Calculated properties

Crystal & Symmetry & Theory & Result \\
\hline
Tc2Pt & P-62m & PBE & cell volume 87.84 Å³; number of formula units Z 2 \\
Co2CuGe & P-3m1 & r2SCAN & unit cell volume (Z = 6) 281.5 Å³ \\
CsHg2AlS4 & I222 & r²SCAN+rVV10 & unit-cell volume 446.6 Å³; number of formula units Z 2 \\
LiZn8Al21Te40 & P-4 & HSE06 & unit-cell volume (Z = 1) 2182 Å³ \\
HfMo2TiO8 & Pmmm & PBE & unit-cell volume (12 atoms) 141.0 Å³; volume per atom 11.75 Å³ \\
TiNbGaC & P63mc & HSE06 & volume of the conventional unit cell (Z = 2) 110.5 Å³ \\
Hf5In2Sn & I4/mmm & SevenNet-l3i5 (machine-learned potential) & volume of the unit cell 350.5 Å³; number of atoms in the cell 16; volume per atom 21.91 Å³ \\
Sc3N2S & P63/mmc & r2SCAN & unit cell volume 159.7 Å³; number of atoms in the cell 12 \\